Computed values

Crystal; Symmetry; Functional; Remark; Result
Pd₂Ge–β-Ga₂O₃(100) interface; -; r²SCAN with HSE06 band edges; this method failed its lab check; "electron barrier 0.70 eV; hole barrier 3.48 eV"
Ni₆InO₈; Fm-3m, #225; PBEsol; -; "density of states within about 0.4 eV of the Fermi level 1.225 states/eV per atom; spin polarisation near the Fermi level -11.96 %; largest spin moment on one atom 0.095 μB"